Ca2AuP2 (C2/m); DFT (r2SCAN); atomic volume: 21.8 A^3/atom
fluorite-type PtIn2; DFT (r2SCAN); bulk resistivity at room temperature: 5.8 μΩ·cm
Ag16Be8Si8Te31Se (P1); HSEsol; calculated E_g^SOC: 1.52 eV; D_calc: 5.84 g cm⁻³; formation energy ΔE_cp relative to the most competing phases: 5 meV atom⁻¹
Ge3P4 (P-43m); DFT (r2SCAN); atomic volume: 20.4 A^3/atom